compound, symmetry, system, theory, remark, result
Sn2La3Ca, Ibam, -, DFT-r2SCAN, "metallic, and in good metals electrons carry most of the heat", bulk over shear modulus 1.69; longitudinal sound speed 3.77 km/s; transverse sound speed 2.17 km/s; mean sound speed 2.41 km/s; Debye temperature 221 K; minimum lattice thermal conductivity 0.43 W/(m K)
γ-Ca2SiO4, Pnma, "Nd on Ca's site, site 4c at 0.22 0.25 0.49, in the growth that favours it most", r2SCAN with HSE06 band edges, further charges may be stable, formation energy with Fermi level at valence band top (charge +1) -4.02 eV
GaSc2AlN4, Pmmm, -, DFT-r2SCAN, -, formation energy -1.4 eV/atom
Sn2AuCu5, Amm2, -, DFT-PBEsol, -, volume 15 Å³/atom
InZr3N, C2/m, -, DFT-r2SCAN, -, absorption of a small sphere in water (400 to 700 nm) 14 μm²/μm³; absorption of a small sphere in water (700 to 1350 nm) 4.5 μm²/μm³
AlRb3P2, Ibam, -, r2SCAN+rVV10 shifted to the HSE06 gap, -, theoretical onset above band gap 0.51 eV; onset of direct absorption at 10 per μm 2.46 eV; direct absorption at 589 nm 6.3 per μm; efficiency of an ideal solar cell 0.5 μm thick by direct absorption 17.8 %
ZrAgF5, Immm, electron carriers, r2SCAN+SOC, -, "highest power factor over relaxation time (with a coefficient of at least 100 microvolt per K, 300 K) 3.4 ×10¹⁰ W/(m K² s)"
LuAsO4, I41/amd, at 600 K, DFT-r2SCAN, -, lattice thermal conductivity 5.2 W/(m K); isotopically pure lattice thermal conductivity 5.2 W/(m K); lattice thermal conductivity in 100 nm grains 3.9 W/(m K); lattice thermal diffusivity 1.7 mm²/s; isochoric heat capacity 2.98 MJ/(m³ K); heat capacity weighted anharmonic linewidth percent of frequency 3.0